Computed values

amorphous Ge-Te-Se (34 at.% Te and 28 at.% Se, balance Ge); r2SCAN with HSE06's shift (remark: a learned potential made the glass; this method failed a lab check: Tauc gap, between like materials); calculated Eg (Tauc) 0.711 eV
amorphous Hf71Ba29 oxide; r2SCAN with HSE06's shift (remark: a learned potential made the glass); calculated Eg (Tauc) 5.42 eV; RI at 633 nm 1.955
amorphous As-Sb-Te (33 at.% Sb and 31 at.% Te, balance As); r2SCAN with HSE06's shift (remark: a learned potential made the glass; this method failed a lab check: Tauc gap, between like materials); calculated Eg (Tauc) 0.432 eV
amorphous SiAlON (19.8 at.% Si, 18.3 at.% Al, 52.1 at.% O and 9.9 at.% N); r2SCAN with HSE06's shift (remark: a learned potential made the glass); calculated Eg (Tauc) 5.807 eV; RI at 633 nm 1.667
amorphous Te-Sb-Ge-Ga (28 at.% Sb, 13 at.% Ge and 6 at.% Ga, balance Te); r2SCAN with HSE06's shift (remark: a learned potential made the glass; this method failed a lab check: Tauc gap, between like materials); calculated Eg (Tauc) 0.512 eV
amorphous Se-Ge-In (28 at.% Ge and 18 at.% In, balance Se); r2SCAN with HSE06's shift (remark: a learned potential made the glass; this method failed a lab check: Tauc gap, between like materials); calculated Eg (Tauc) 0.750 eV
amorphous silicon aluminum boron oxide (Al/(Si+Al+B) = 0.23, B/(Si+Al+B) = 0.06); r2SCAN with HSE06's shift (remark: a learned potential made the glass); calculated Eg (Tauc) 6.993 eV; RI at 633 nm 1.498
amorphous Ge-Se-S (30 at.% Se and 28 at.% S, balance Ge); r2SCAN with HSE06's shift (remark: a learned potential made the glass; this method failed a lab check: Tauc gap, between like materials); calculated Eg (Tauc) 1.365 eV
amorphous niobium hafnium lead oxide (Hf/(Nb+Hf+Pb) = 0.23, Pb/(Nb+Hf+Pb) = 0.1); r2SCAN with HSE06's shift (remark: a learned potential made the glass); calculated Eg (Tauc) 4.164 eV; RI at 633 nm 2.144
amorphous tin zinc germanium oxide (Zn/(Sn+Zn+Ge) = 0.26, Ge/(Sn+Zn+Ge) = 0.17); r2SCAN with HSE06's shift (remark: a learned potential made the glass); calculated Eg (Tauc) 2.416 eV; RI at 633 nm 2.018
amorphous hafnium aluminum lanthanum oxide (Al/(Hf+Al+La) = 0.25, La/(Hf+Al+La) = 0.05); r2SCAN with HSE06's shift (remark: a learned potential made the glass); calculated Eg (Tauc) 5.564 eV; RI at 633 nm 2.006
amorphous aluminum boron calcium silicon oxide (B/(Al+B+Ca+Si) = 0.29, Ca/(Al+B+Ca+Si) = 0.17, Si/(Al+B+Ca+Si) = 0.12); r2SCAN with HSE06's shift (remark: a learned potential made the glass); calculated Eg (Tauc) 6.542 eV; RI at 633 nm 1.606
amorphous Si64Sr36 oxide; r2SCAN with HSE06's shift (remark: a learned potential made the glass); calculated Eg (Tauc) 6.217 eV; RI at 633 nm 1.602
amorphous hafnium yttrium titanium oxide (Hf0.81Y0.12Ti0.07O1.94); r2SCAN with HSE06's shift (remark: a learned potential made the glass); calculated Eg (Tauc) 4.582 eV; RI at 633 nm 2.096
amorphous Zr55Ta30Ba10La5 oxide; r2SCAN with HSE06's shift (remark: a learned potential made the glass); calculated Eg (Tauc) 4.872 eV; RI at 633 nm 2.132
amorphous tantalum hafnium zirconium oxide (Hf/(Ta+Hf+Zr) = 0.22, Zr/(Ta+Hf+Zr) = 0.06); r2SCAN with HSE06's shift (remark: a learned potential made the glass); calculated Eg (Tauc) 4.784 eV; RI at 633 nm 2.084